Task: estimate the r2SCAN+rVV10 result for RbFe₂Se₃ (Cmcm, no. 63).
Answer: hole mass (along c) 0.95 m_e, hole mass (along a) 1.7 m_e and hole mass (along b) 2.5 m_e

Task: estimate the r2SCAN+rVV10 result for ordered Ba₀.₇₅Sr₀.₂₅Te (Cmmm, no. 65).
Answer: hole mass (along c) 0.64 m_e, hole mass (along b) 0.65 m_e and hole mass (along a) 0.67 m_e

Task: estimate the r2SCAN+rVV10 result for PuSnBr₅ (P2₁/m, no. 11).
Answer: hole mass (along a) 10 m_e and hole mass (along b) 31 m_e

Task: estimate the r²SCAN result for KTi₂V₃O₁₂ (R3̄c, no. 167).
Answer: hole mass (in the ab plane) 2.0 m_e and hole mass (along c) 3.7 m_e

Q: What does r2SCAN+U+rVV10 give for RbKFe2I8 (C2/m)?
A: The hole mass (at 9° from the normal to the bc plane) is 1.6 m_e, the hole mass (along b) is 2.5 m_e and the hole mass (at 9° from c) is 6.5 m_e.

Task: estimate the r2SCAN+U result for MnMoF₅ (C2/c, no. 15).
Answer: hole mass (along c) 1.9 m_e, hole mass (normal to the bc plane) 12 m_e and hole mass (along b) 17 m_e

Task: estimate the r2SCAN+rVV10 result for C15H9ClO2 (P-1).
Answer: hole mass (at 20° from the normal to the ab plane) 5.3 m_e, hole mass (at 17° from [110]) 14 m_e and hole mass (at 24° from [1−10]) 28 m_e

Task: estimate the r2SCAN+rVV10 result for Pb₂As₃O₆Cl (Pnma, no. 62).
Answer: hole mass (along a) 1.8 m_e, hole mass (along c) 2.2 m_e and hole mass (along b) 3.9 m_e

Task: estimate the r2SCAN+rVV10 result for Ca3MgTe4 (P4/mmm).
Answer: hole mass (in the ab plane) 0.61 m_e and hole mass (along c) 0.69 m_e

Task: estimate the r²SCAN result for Na₂(O₂)Cl (C2/m, no. 12).
Answer: hole mass (along b) 2.4 m_e and hole mass (along a) 2.4 m_e

Q: What does r2SCAN+rVV10 give for AuBrF₂ (C2/m, no. 12)?
A: The hole mass (along b) is 4.2 m_e, the hole mass (at 2° from a) is 4.3 m_e and the hole mass (at 2° from the normal to the ab plane) is 11 m_e.

Q: What does r²SCAN give for CsKNa₂Li₁₂Si₄O₁₆ (I4/m, no. 87)?
A: The hole mass (in the ab plane) is 5.7 m_e and the hole mass (along c) is 5.1 m_e.

Task: estimate the r²SCAN result for lanthanum phosphate (LaPO₄) (Cmcm, no. 63).
Answer: hole mass (along a) 1.9 m_e, hole mass (along b) 4.4 m_e and hole mass (along c) 8.7 m_e

Q: What does r²SCAN give for ordered PtSe₀.₂₅S₀.₇₅ (P4̄m2, no. 115)?
A: The hole mass (in the ab plane) is 0.65 m_e and the hole mass (along c) is 2.8 m_e.

Q: What does r2SCAN+U give for CsK₂Mo₃F₁₂ (R3̄m, no. 166)?
A: The hole mass (in the ab plane) is 4.1 m_e.

Q: What does r²SCAN give for LiHoZrS₄ (Imma, no. 74)?
A: The hole mass (along a) is 0.44 m_e, the hole mass (along c) is 1.2 m_e and the hole mass (along b) is 2.0 m_e.

Task: estimate the r²SCAN result for AuScS₂ (C2/m, no. 12).
Answer: hole mass (at 8° from the normal to the bc plane) 0.29 m_e, hole mass (along b) 1.2 m_e and hole mass (at 8° from c) 3.5 m_e

Task: estimate the r2SCAN+U result for Ba₂FeInO₅ (Cmc2₁, no. 36).
Answer: hole mass (along c) 5.2 m_e, hole mass (along a) 20 m_e and hole mass (along b) 34 m_e

Task: estimate the r2SCAN+U result for AgMgNiF₆ (C2/c, no. 15).
Answer: hole mass (at 18° from the normal to the ab plane) 3.1 m_e, hole mass (along b) 3.2 m_e and hole mass (at 18° from a) 4.6 m_e

Q: What does r2SCAN+rVV10 give for C₂₈H₂₂Cd₃O₂₀P₄ (P1̄, no. 2)?
A: The hole mass (at 4° from a) is 2.8 m_e and the hole mass (at 4° from the normal to the ac plane) is 11 m_e.

Q: What does r²SCAN give for BaBiO(AsO₄) (C2/m, no. 12)?
A: The hole mass (at 16° from [10−1]) is 1.7 m_e, the hole mass (along b) is 2.0 m_e and the hole mass (at 21° from [101]) is 4.6 m_e.

Q: What does r²SCAN give for LiBi₂IrO₆ (P2₁/c, no. 14)?
A: The hole mass (at 14° from the normal to the ab plane) is 1.6 m_e, the hole mass (along b) is 1.9 m_e and the hole mass (at 14° from a) is 2.0 m_e.

Task: estimate the r²SCAN result for Ti₃TeO₈ (P1, no. 1).
Answer: hole mass (at 14° from b) 2.3 m_e, hole mass (at 17° from the normal to the ab plane) 14 m_e and hole mass (at 9° from the normal to the bc plane) 43 m_e

Task: estimate the r2SCAN+U result for MnTiTeO6 (P-31c).
Answer: hole mass (in the ab plane) 4.6 m_e and hole mass (along c) 7.8 m_e

Q: What does r²SCAN give for Tl₃Tm₂ScS₆ (C2/m, no. 12)?
A: The hole mass (normal to the ab plane) is 0.19 m_e, the hole mass (along b) is 0.73 m_e and the hole mass (along a) is 0.73 m_e.

Q: What does r²SCAN give for BaCuF₅ (Imma, no. 74)?
A: The hole mass (along a) is 9.2 m_e, the hole mass (along c) is 9.7 m_e and the hole mass (along b) is 25 m_e.

Task: estimate the r2SCAN+rVV10 result for BaCa3Se4 (P63/mmc).
Answer: hole mass (in the ab plane) 1.1 m_e and hole mass (along c) 0.27 m_e

Q: What does r2SCAN+rVV10 give for CsKSnI₄ (I4mm, no. 107)?
A: The hole mass (in the ab plane) is 0.089 m_e.

Task: estimate the r2SCAN+rVV10 result for Rb₆I₅Br (C2/m, no. 12).
Answer: hole mass (along b) 3.0 m_e, hole mass (at 4° from a) 3.0 m_e and hole mass (at 4° from the normal to the ab plane) 3.2 m_e

Q: What does r²SCAN give for Li₆CuB₄O₁₀ (P1̄, no. 2)?
A: The hole mass (at 15° from c) is 5.2 m_e and the hole mass (at 22° from [1−10]) is 13 m_e.

Task: estimate the r2SCAN+rVV10 result for K₃Tm₂YSe₆ (C2/m, no. 12).
Answer: hole mass (along a) 0.50 m_e, hole mass (along b) 0.50 m_e and hole mass (normal to the ab plane) 3.1 m_e

Task: estimate the r2SCAN+U result for ZnCoRhO₄ (Imma, no. 74).
Answer: hole mass (along c) 1.4 m_e, hole mass (along b) 1.7 m_e and hole mass (along a) 3.2 m_e